RhB2 [Pmmn]; PET-OMAD-S (machine-learned potential); unit cell volume (Z = 2): 54.02 Å³
potassium hexaboride [#221]; optB88-vdW; volume of the unit cell: 74.69 Å³; number of formula units Z: 1
As1 Au1 Sr2 [#225]; PET-OMat-S (machine-learned potential); unit-cell volume: 452.3 Å³; number of atoms in the cell: 16
SrMn2Te3 [P-3m1]; r²SCAN (remark: not the ground state); conventional cell volume (6 atoms): 174.4 Å³
Cs1 Rb1 Sb2 Sr2 [#99]; r2SCAN+D4; volume of the conventional unit cell: 280.7 Å³; number of formula units Z: 1
Mg1 Se4 Y2 [#227]; PBEsol; volume of the conventional unit cell: 1535 Å³; number of atoms in the cell: 56
Ba4Sn2Bi5 [P2/m]; HSE06; conventional cell volume: 417.4 Å³; number of atoms in the cell: 11; volume per atom: 37.94 Å³
K2AgAuTe2 [P-6m2]; N12; cell volume V: 190.6 Å³; number of atoms in the cell: 6; volume per atom: 31.77 Å³
Ag1 S2 Sc1 [#156]; PBEsol; conventional cell volume (Z = 1): 80.21 Å³
C15 YIr$_{2}$ [#227]; PBEsol; volume of the conventional unit cell: 420.7 Å³; number of atoms in the cell: 24
Co1 I5 Rb3 [#62]; r2SCAN+U+rVV10; unit cell volume: 1517 Å³; number of formula units Z: 4
dicalcium nitride hydride [#166]; PET-OMAD-S (machine-learned potential); volume of the unit cell (hexagonal axes, Z = 3): 187.1 Å³; volume per atom: 15.60 Å³
Eu1 Se1 Sn1 Te1 [#166]; PET-OMat-S (machine-learned potential); cell volume V (hexagonal axes): 759.7 Å³; number of atoms in the cell: 24; volume per atom: 31.66 Å³
C2 Rh6 S2 Sc1 [#6]; PET-OMat-S (machine-learned potential); unit cell volume (Z = 1): 151.7 Å³
Ba5(BO3)3F [Pnma]; HSE06+D3; cell volume V (Z = 4): 1127 Å³
fluorite-type barium difluoride; PBE; volume of the unit cell: 246.7 Å³; number of formula units Z: 4
ordered Cd$_{0.5}$Zn$_{0.5}$Te [#156]; PBEsol; unit cell volume (8 atoms): 248.2 Å³
Cs2SnO3 [Cmcm]; r²SCAN; volume of the conventional unit cell (24 atoms): 513.1 Å³; volume per atom: 21.38 Å³
Au2 K1 Sn2 [#139]; r2SCAN+rVV10; cell volume V (Z = 2): 260.3 Å³; volume per atom: 26.03 Å³
Ag1 O2 Rb3 [#72]; r²SCAN; unit cell volume (Z = 4): 573.8 Å³
Mo1 Si6 Ti1 W1 [#42]; PBEsol; unit cell volume (36 atoms): 485.2 Å³
YCuS2 [P-421m]; PET-OMAD-S (machine-learned potential); unit cell volume (Z = 2): 158.5 Å³; volume per atom: 19.81 Å³
Co8 Ta3 Ti1 [#156]; PBEsol; unit cell volume (12 atoms): 144.8 Å³; volume per atom: 12.07 Å³
Br2 Cs1 I1 Pb1 [#123]; PBE+D3; unit cell volume: 225.8 Å³; number of formula units Z: 1